First-principles data

Calculations on AgSc4InS8 (F-43m, #216) with DFT-r2SCAN yield a cell volume V of 1238 Å³ and a number of formula units Z of 4.
With DFT-r2SCAN, we obtain for defect chalcopyrite magnesium gallium selenide a cell volume V (14 atoms) of 358.7 Å³.
With PET-OMat-S (machine-learned potential), we obtain for AlGaP2O8 (C2, #5) a cell volume V of 369.6 Å³ and a number of atoms in the cell of 24.
With r²SCAN+rVV10, we obtain for CaLaNS (Pnma, #62) a cell volume V (Z = 4) of 331.5 Å³.